Computed values

| formula | space group | system | functional | remark | result |
|---|---|---|---|---|---|
| SrCu9Si4 | No. 140 | (112) surface plane | r²SCAN | - | surface energy per unit area 1.50 J/m2 |
| Nb2O5 | No. 11 | - | r2SCAN+rVV10 | - | bulk elastic modulus 57 GPa |
| Bi5Al3Cl12 | No. 167 | - | r2SCAN shifted to the HSE06 gap+SOC | - | n∞ 2.22; ε∞ 4.92; refractive index at 589 nm 2.50; optical anisotropy Δn in the long-wavelength limit 0.178; birefringence at 589 nm 0.284; E_onset (direct absorption, α = 1/μm) 2.02 eV |
| Sc2InSn3 | No. 141 | - | r²SCAN | - | cell volume per atom 23.2 A^3/atom |
| P-3m1 PtSe2(0001) on Pnma SrTa2O6(101) | - | - | r2SCAN+rVV10 | this method failed a lab check: work of separation | work of separation W_sep 0.38 J/m2 |
| YN0.14O1.29 on 4H-SiC | - | - | r2SCAN with hybrid band edges | a learned potential made the glass | VBO (4H-SiC − YN0.14O1.29) 1.389 eV |
| Bi0.5Y0.5GaO3/YGaO3 interface on YGaO3(001) | - | - | a dielectric-dependent hybrid+SOC | this method failed a lab check: barrier for electrons | CBO (YGaO3 − Bi0.5Y0.5GaO3) 0.905 eV |
| Na3In3CrBr8 | No. 12 | - | r2SCAN+U+rVV10 | - | DOS effective mass md* of the conduction band 2.8 m_0; conduction-band effective DOS at 300 K 1.2e+20 per cm³; energy difference from the first conduction band to the next with the same spin 1.06 eV; separation between the spin-up and spin-down conduction band minima 0.75 eV; hole effective mass 6.2 m_0; m*_DOS,h 3.2 m_0 |